First-principles data

We ran DFT-r2SCAN on CuNiLaAs2 (I-4m2, No. 119) and found that its interband part of Im ε(ω) at a photon energy of 3 eV is 10 and its interband part of Im ε(ω) at a photon energy of 5 eV is 9.3.

We ran DFT-r2SCAN on In2Sr (P6_3/mmc, No. 194) and found that its interband part of Im ε(ω) at a photon energy of 0.5 eV is 5.1, its interband part of Im ε(ω) at a photon energy of 0.75 eV is 7.2, its interband part of Im ε(ω) at a photon energy of 1 eV is 17, its interband part of Im ε(ω) at a photon energy of 1.25 eV is 22, its interband part of Im ε(ω) at a photon energy of 1.5 eV is 28 and its interband part of Im ε(ω) at a photon energy of 2 eV is 43.

We ran DFT-r2SCAN on SrCu3Se3 (R-3) and found that its interband part of Im ε(ω) at a photon energy of 3 eV is 2.5 and its interband part of Im ε(ω) at a photon energy of 5 eV is 5.5.

We ran DFT-r2SCAN on La4RuIn (F-43m) and found that its interband part of Im ε(ω) at a photon energy of 0.5 eV is 104, its interband part of Im ε(ω) at a photon energy of 0.75 eV is 61, its interband part of Im ε(ω) at a photon energy of 1 eV is 46, its interband part of Im ε(ω) at a photon energy of 1.25 eV is 35, its interband part of Im ε(ω) at a photon energy of 1.5 eV is 30 and its interband part of Im ε(ω) at a photon energy of 2 eV is 24.

When Ba2Ir3Al9 (Cmcm) is calculated with DFT-r2SCAN, the interband part of Im ε(ω) at a photon energy of 3 eV is 17 and the interband part of Im ε(ω) at a photon energy of 5 eV is 9.6.

We ran DFT-r2SCAN on Ca2GaSi3 (Imm2) and found that its interband part of Im ε(ω) at a photon energy of 3 eV is 13 and its interband part of Im ε(ω) at a photon energy of 5 eV is 7.6.

When Sr3NiFe2O9 (P-3m1) is calculated with r2SCAN+U, the interband part of Im ε(ω) at a photon energy of 3 eV is 9.1 and the interband part of Im ε(ω) at a photon energy of 5 eV is 0.93.

We ran DFT-r2SCAN on SnGa3Au4La2 (P-4m2, No. 115) and found that its interband part of Im ε(ω) at a photon energy of 3 eV is 11 and its interband part of Im ε(ω) at a photon energy of 5 eV is 7.5.

When MnCu3LiS4 (P-43m, No. 215) is calculated with DFT-r2SCAN, the interband part of Im ε(ω) at a photon energy of 3 eV is 3.6 and the interband part of Im ε(ω) at a photon energy of 5 eV is 2.5.

When Fe2Co (I4/mmm) is calculated with DFT-r2SCAN, the interband part of Im ε(ω) at a photon energy of 3 eV is 16 and the interband part of Im ε(ω) at a photon energy of 5 eV is 5.0.

We ran DFT-r2SCAN on VNb2Ti2B6 (Cmmm, No. 65) and found that its interband part of Im ε(ω) at a photon energy of 3 eV is 15 and its interband part of Im ε(ω) at a photon energy of 5 eV is 11.

We ran DFT-r2SCAN on GaVS2 (P-6m2) and found that its interband part of Im ε(ω) at a photon energy of 0.5 eV is 52, its interband part of Im ε(ω) at a photon energy of 0.75 eV is 41, its interband part of Im ε(ω) at a photon energy of 1 eV is 34, its interband part of Im ε(ω) at a photon energy of 1.25 eV is 19, its interband part of Im ε(ω) at a photon energy of 1.5 eV is 13 and its interband part of Im ε(ω) at a photon energy of 2 eV is 17.

When Mg3RhIn2 (Cmmm) is calculated with DFT-r2SCAN, the interband part of Im ε(ω) at a photon energy of 3 eV is 11 and the interband part of Im ε(ω) at a photon energy of 5 eV is 3.5.

When Nb2CP MAX phase is calculated with DFT-r2SCAN, the interband part of Im ε(ω) at a photon energy of 3 eV is 15 and the interband part of Im ε(ω) at a photon energy of 5 eV is 11.

When Ba2PdBi2 (C2/m) is calculated with r2SCAN+rVV10, the interband part of Im ε(ω) at a photon energy of 3 eV is 10 and the interband part of Im ε(ω) at a photon energy of 5 eV is 6.5.

We ran DFT-r2SCAN on ZrRhPd2 (P4/mmm) and found that its interband part of Im ε(ω) at a photon energy of 3 eV is 26 and its interband part of Im ε(ω) at a photon energy of 5 eV is 9.5.

We ran DFT-r2SCAN on YGa4 (P21/m) and found that its interband part of Im ε(ω) at a photon energy of 3 eV is 21 and its interband part of Im ε(ω) at a photon energy of 5 eV is 8.1.

We ran DFT-r2SCAN on LaMg2Zn (F-43m) and found that its interband part of Im ε(ω) at a photon energy of 0.5 eV is 0.44, its interband part of Im ε(ω) at a photon energy of 0.75 eV is 7.7, its interband part of Im ε(ω) at a photon energy of 1 eV is 23, its interband part of Im ε(ω) at a photon energy of 1.25 eV is 27, its interband part of Im ε(ω) at a photon energy of 1.5 eV is 17 and its interband part of Im ε(ω) at a photon energy of 2 eV is 30.

We ran DFT-r2SCAN on ZrSi2 (P6_222, No. 180) and found that its interband part of Im ε(ω) at a photon energy of 0.5 eV is 44, its interband part of Im ε(ω) at a photon energy of 0.75 eV is 29, its interband part of Im ε(ω) at a photon energy of 1 eV is 24, its interband part of Im ε(ω) at a photon energy of 1.25 eV is 21, its interband part of Im ε(ω) at a photon energy of 1.5 eV is 22 and its interband part of Im ε(ω) at a photon energy of 2 eV is 22.

We ran DFT-r2SCAN on Zn2Rh4FeHf (P4/mmm, No. 123) and found that its interband part of Im ε(ω) at a photon energy of 3 eV is 20 and its interband part of Im ε(ω) at a photon energy of 5 eV is 8.9.

When Mg4Y3Ca (P4/mmm, No. 123) is calculated with DFT-r2SCAN, the interband part of Im ε(ω) at a photon energy of 3 eV is 8.5 and the interband part of Im ε(ω) at a photon energy of 5 eV is 4.3.

We ran DFT-r2SCAN on PuBaN2 (P6_3/mmc, No. 194) and found that its interband part of Im ε(ω) at a photon energy of 3 eV is 5.0 and its interband part of Im ε(ω) at a photon energy of 5 eV is 6.9.

We ran DFT-r2SCAN on Al8Zr3Y (P3m1, No. 156) and found that its interband part of Im ε(ω) at a photon energy of 3 eV is 20 and its interband part of Im ε(ω) at a photon energy of 5 eV is 11.

We ran DFT-r2SCAN on Pd2CaSi (Pnma, No. 62) and found that its interband part of Im ε(ω) at a photon energy of 0.5 eV is 47, its interband part of Im ε(ω) at a photon energy of 0.75 eV is 34, its interband part of Im ε(ω) at a photon energy of 1 eV is 25, its interband part of Im ε(ω) at a photon energy of 1.25 eV is 18, its interband part of Im ε(ω) at a photon energy of 1.5 eV is 16 and its interband part of Im ε(ω) at a photon energy of 2 eV is 16.

When Ca4Ag3Zn (Pmm2) is calculated with DFT-r2SCAN, the interband part of Im ε(ω) at a photon energy of 0.5 eV is 92, the interband part of Im ε(ω) at a photon energy of 0.75 eV is 39, the interband part of Im ε(ω) at a photon energy of 1 eV is 26, the interband part of Im ε(ω) at a photon energy of 1.25 eV is 19, the interband part of Im ε(ω) at a photon energy of 1.5 eV is 12 and the interband part of Im ε(ω) at a photon energy of 2 eV is 9.4.

We ran DFT-r2SCAN on Au12Ag3Sb (P4/mmm, No. 123) and found that its interband part of Im ε(ω) at a photon energy of 0.5 eV is 158, its interband part of Im ε(ω) at a photon energy of 0.75 eV is 67, its interband part of Im ε(ω) at a photon energy of 1 eV is 30, its interband part of Im ε(ω) at a photon energy of 1.25 eV is 17, its interband part of Im ε(ω) at a photon energy of 1.5 eV is 14 and its interband part of Im ε(ω) at a photon energy of 2 eV is 6.8.

When Al8Ni4Mg (I4/mmm, No. 139) is calculated with DFT-r2SCAN, the interband part of Im ε(ω) at a photon energy of 0.5 eV is 82, the interband part of Im ε(ω) at a photon energy of 0.75 eV is 62, the interband part of Im ε(ω) at a photon energy of 1 eV is 49, the interband part of Im ε(ω) at a photon energy of 1.25 eV is 29, the interband part of Im ε(ω) at a photon energy of 1.5 eV is 28 and the interband part of Im ε(ω) at a photon energy of 2 eV is 17.

We ran DFT-r2SCAN on ZrTiIr2 (P4/mmm) and found that its interband part of Im ε(ω) at a photon energy of 0.5 eV is 16, its interband part of Im ε(ω) at a photon energy of 0.75 eV is 20, its interband part of Im ε(ω) at a photon energy of 1 eV is 21, its interband part of Im ε(ω) at a photon energy of 1.25 eV is 24, its interband part of Im ε(ω) at a photon energy of 1.5 eV is 27 and its interband part of Im ε(ω) at a photon energy of 2 eV is 29.

When Cu4Pd8Ca (I4/mmm, No. 139) is calculated with DFT-r2SCAN, the interband part of Im ε(ω) at a photon energy of 3 eV is 14 and the interband part of Im ε(ω) at a photon energy of 5 eV is 4.8.

When Cu2Pt3La (P6/mmm, No. 191) is calculated with DFT-r2SCAN, the interband part of Im ε(ω) at a photon energy of 0.5 eV is 23, the interband part of Im ε(ω) at a photon energy of 0.75 eV is 24, the interband part of Im ε(ω) at a photon energy of 1 eV is 32, the interband part of Im ε(ω) at a photon energy of 1.25 eV is 41, the interband part of Im ε(ω) at a photon energy of 1.5 eV is 32 and the interband part of Im ε(ω) at a photon energy of 2 eV is 24.

We ran r2SCAN+rVV10 on Zr3LiSe6 (P-3m1, No. 164) and found that its interband part of Im ε(ω) at a photon energy of 3 eV is 4.5 and its interband part of Im ε(ω) at a photon energy of 5 eV is 11.

When Al4Pt2Hf3 (C2/m, No. 12) is calculated with DFT-r2SCAN, the interband part of Im ε(ω) at a photon energy of 3 eV is 13 and the interband part of Im ε(ω) at a photon energy of 5 eV is 11.